## GaBAs2 in P-4m2
DFT-PBEsol results
conventional cell volume (Z = 1): 71.33 Å³
volume per atom: 17.83 Å³

## Sc3VO4Br4 in Fmm2
rVV10 results
volume of the unit cell: 957.7 Å³
number of formula units Z: 4

## Ba3SiTe5 in I4/mcm
DFT-r2SCAN results
volume of the unit cell: 1349 Å³
number of atoms in the cell: 36
volume per atom: 37.46 Å³

## Ta3CS2 in Amm2
DFT-r2SCAN results
unit cell volume (Z = 4): 374.3 Å³

## Ni2CuSb in Fm-3m
DFT-r2SCAN results
volume of the conventional unit cell: 208.0 Å³
number of atoms in the cell: 16

## Cs2AuGaI6 in P4/mmm
MACE-MPA-0 (machine-learned potential) results
cell volume (Z = 1): 415.6 Å³

## Cs2ThPbSeS3 in Pm
SevenNet-0 (machine-learned potential) results
unit cell volume (Z = 1): 271.4 Å³
volume per atom: 33.93 Å³

## TlCl in Fm-3m
DFT-r2SCAN results
unit cell volume: 265.7 Å³
number of formula units Z: 4

## RhCoZnAl in F-43m
DFT-r2SCAN results
volume of the conventional unit cell: 197.8 Å³
number of atoms in the cell: 16

## MoZrTa2Si2 in Fmm2
DFT-PBEsol results
unit-cell volume (Z = 4): 386.0 Å³
volume per atom: 16.08 Å³

## Ba2Ca2Sb2O in I4/mmm
WC results
unit cell volume (14 atoms): 411.0 Å³

## BaSnGe3O9 in P-6c2
MACE-MPA-0 (machine-learned potential) results
volume of the conventional unit cell (28 atoms): 443.1 Å³